Calculated properties

MgCu2SnTe4 (space group I-42m) / DFT (PBEsol) / enthalpy of formation: -0.26 eV/atom
tetragonal LaPdPtSb2 (space group P4/nmm, #129) / r2SCAN meta-GGA / enthalpy of formation: -0.99 eV/atom
langasite-type La3Zn3Ge2SbO14 / r2SCAN meta-GGA (remark: has imaginary modes) / lowest phonon frequency ω_min (imaginary shown as negative): -57 cm-1 / phonon cut-off frequency ν_max: 794 cm-1 / frequency of the highest longitudinal optical (LO) mode at the Γ point: 794 cm-1
TbCr2Si2C (space group P4/mmm) / r2SCAN meta-GGA / mass density: 6.58 g/cc / formation energy ΔEcp relative to the most competing phases: -14 meV/atom / electronic density of states at the Fermi level N(EF): 0.43 per eV per atom
triclinic Cu2ZnSnSeS3 (space group P1, #1) / HSE06 + SOC / undoped thermopower S at 600 K with relaxation time inversely proportional to the DOS: -964 μV K⁻¹ / undoped thermopower S at 900 K with relaxation time inversely proportional to the DOS: -635 μV K⁻¹
orthorhombic Ag3Pd3InSb (space group Imm2, #44) / MS-PBEl (remark: doubtful: the cell and its end members may not have kept one structure) / mixing enthalpy with respect to I4/mmm Ag6InSb and I4/mmm Pd6InSb: -59.53 meV/atom
melt-quenched amorphous SiO2, substitutional arsenic impurity at the silicon site, site-averaged, EF at the VBM, relative to black As and elemental Si / r2SCAN meta-GGA (remark: the same calculation in HSE06 failed its lab check; a learned potential made the glass) / formation energy of the defect with charge +1: 3.93 eV / formation energy of the defect with charge 0: 6.79 eV / formation energy of the defect with charge -1: 9.83 eV
ZrTe4 (space group P4/mcc) / r2SCAN meta-GGA / average volume per atom: 32.6 Å3/atom
rhombohedral K3Sc3NpTe8 (space group R-3m, #166) / r2SCAN+rVV10 shifted to the HSE06 gap / computed absorption onset relative to the band gap: 0.59 eV / direct absorption onset at α = 10 μm⁻¹: 1.86 eV / α at 589 nm (direct transitions only): 12 per μm / maximum theoretical PV efficiency for a 0.5-micrometer-thick absorber (direct absorption only): 17.7 %
orthorhombic Mg5NiAg2 (space group Pbam, #55) / r2SCAN meta-GGA / computed band-gap energy: 0.00 eV
tetragonal ZrNiCu (space group I4mm, #107) / r2SCAN meta-GGA / modulus of elasticity in shear: 53.4 GPa / Young's modulus: 143 GPa / Poisson coefficient: 0.34 / mass density: 8.01 g/cc / modulus of hydrostatic compression: 150 GPa / universal anisotropy index (5G_V/GR + KV/KR − 6): 0.97
trigonal CeThN3H (space group P3m1, #156) / r2SCAN meta-GGA / valence-band hole effective mass within the ab plane: 1.1 m₀ / hole eff. mass (c direction): 8.6 m₀